Calculated properties

Crystal & Symmetry & System & Theory & Remark & Result \\
\hline
Ga impurity in Ru at T = 800 K & - & - & r²SCAN & - & GB segregation free energy -0.562 eV; segregation energy at the most favorable site -0.728 eV; ΔV per solute atom 0.881 Å^3 \\
Mg2Ni6C & P4/mmm & - & r²SCAN & - & net spin moment 0.00 μB per atom \\
triclinic C$_8$H$_6$BrIN$_2$O$_3$ & P$\bar{1}$ & - & r²SCAN+rVV10 & - & number of 2p electrons per nitrogen atom in filled states 2.8; DOS-weighted average of E − E$_{VBM}$ over occupied N 2p states -6.75 eV; number of 5p electrons per iodine atom in filled states 4.8; DOS-weighted average of E − E$_{VBM}$ over occupied I 5p states -1.55 eV; number of 4p electrons per bromine atom in filled states 4.9; DOS-weighted average of E − E$_{VBM}$ over occupied Br 4p states -2.23 eV \\
cubic RuFeVSi & F$\bar{4}$3m & - & r²SCAN & - & G-modulus 88.0 GPa; tensile modulus 234 GPa; transverse contraction ratio 0.33; mass density 8.04 g/cc; bulk modulus B 226 GPa; Ranganathan–Ostoja-Starzewski anisotropy index 0.91 \\
tetragonal RuNi$_3$Y$_2$As$_4$ & P$\bar{4}$m2 & - & r²SCAN & - & density of states at the Fermi level 0.24 per eV per atom \\
Cu2ZnTiS4 & I-42m & - & HSE06 + spin-orbit coupling & - & undoped Seebeck coefficient at 900 K in the density-of-states scattering model -641 uV/K \\
Heusler GaCo$_2$Fe & - & iridium dopant on a cobalt site, substitution level 1/16 & SOGGA & - & N(E) within ~0.4 eV of E$_F$ 0.524 states/eV per atom; electron spin polarization in an energy window around E$_F$ -17.58 %; net spin magnetic moment per cell 39.87 μB; highest spin moment of any atom 2.757 μB \\
CuAu-I ordered GaInAs$_2$ & P$\bar{4}$m2 & beryllium dopant on a gallium site neighboring a beryllium dopant on a gallium site, ordered alloy & r²SCAN & Be_Ga–Be_Ga(-2) can rearrange into a lower defect & relative energy of the most stable configuration found at 5.87 Å separation (q = -2, closest pair set to zero) -0.10 eV; relative energy of the most stable configuration found at 5.92 Å separation (q = -2, closest pair set to zero) -0.11 eV \\
orthorhombic TaRuNiO$_6$ & Pmmm & - & r²SCAN+U & - & net spin moment 0.00 μB per atom \\
triclinic CuS$_2$O$_6$F$_2$ & P$\bar{1}$ & - & r²SCAN+rVV10 & - & ΔE$_{hull}$ 0.0 meV/atom; cohesion energy 4.13 eV atom⁻¹; mass density 3.10 g/cc \\
NaCl-type ErAs(100) on top of TiO$_2$(100) (P4$_2$/mnm) & - & - & r²SCAN+rVV10 & - & closest atomic contact across the interface 2.26 Å; interface dipole potential step ΔV -1.38 eV \\
hexagonal Rh$_6$BSn$_4$ & P6$_3$/mmc & - & r²SCAN-L & - & N(E) within ~0.4 eV of E$_F$ 0.284 states/eV per atom \\
hexagonal NbTiGeC & P6$_3$mc & - & PET-MAD-S 1.6 (machine-learned potential) & - & bulk elastic modulus 153 GPa \\
tetragonal GaCu$_2$BS$_4$ & I$\bar{4}$ & - & r²SCAN & signs depend on the cell's orientation & second-harmonic generation coefficient d31 -23.4 pm/V; second-harmonic generation coefficient d14 -6.75 pm/V \\
orthorhombic IrZr$_3$N & Cmcm & - & r²SCAN & - & G-modulus 82.5 GPa; tensile modulus 215 GPa; transverse contraction ratio 0.30; mass density 9.41 g/cc; bulk modulus B 184 GPa; Ranganathan–Ostoja-Starzewski anisotropy index 0.43 \\
fcc Au(100) on top of cubic SrTiO$_3$(100) & - & - & r²SCAN+rVV10 & this method failed a lab check: work of separation & work of interfacial separation 0.854 J/m^2 \\
tetragonal TiCu$_2$K$_2$S$_4$ & P4$_2$/mcm & (001) facet & r²SCAN & - & γ$_{surf}$ 0.34 J/m^2 \\
rhombohedral Al$_2$S$_3$ & R$\bar{3}$c & - & r²SCAN & - & bulk elastic modulus 106 GPa \\
Sr2Ca2Bi2S & I4/mmm & - & r²SCAN+rVV10 & - & bulk elastic modulus 39 GPa \\
trigonal Al$_3$BN$_2$P$_2$ & P3m1 & - & AM05 & - & N(E) within ~0.2 eV of E$_F$ 0.073 states/eV per atom \\
orthorhombic K$_3$C$_2$O$_6$ & Pnnm & - & r²SCAN & - & elastic constant C$_{11}$ 45.0 GPa; elastic constant C$_{12}$ 22.5 GPa; elastic constant C$_{13}$ 23.3 GPa; elastic constant C$_{22}$ 41.7 GPa; elastic constant C$_{23}$ 14.9 GPa; elastic constant C$_{33}$ 36.7 GPa \\
CuAl2-type NiTa$_2$ & - & -1% (100) biaxial strain & r²SCAN & - & N(E) within ~0.2 eV of E$_F$ 0.859 states/eV per atom; energy relative to the unstrained structure 3.680 meV/atom; direction-averaged in-plane stress σ$_{ip}$ (positive for tension) -3.852 GPa \\
Ag2InAsS4 & P1 & - & r²SCAN & signs depend on the cell's orientation & piezoelectric coefficient e11 0.93 C m⁻²; piezoelectric coefficient e12 -0.04 C m⁻²; piezoelectric coefficient e13 0.28 C m⁻²; piezoelectric coefficient e14 0.26 C m⁻²; piezoelectric coefficient e15 0.48 C m⁻²; piezoelectric coefficient e16 0.16 C m⁻² \\
orthorhombic TbCsSiS$_4$ & P2$_1$2$_1$2$_1$ & calculated at 300 K & r²SCAN+rVV10 & - & a-axis phonon thermal conductivity κ$_{ph}$ 1.0 W/(m·K); lattice thermal conductivity along the b axis 1.6 W/(m·K); κ$_L$,c 0.53 W/(m·K) \\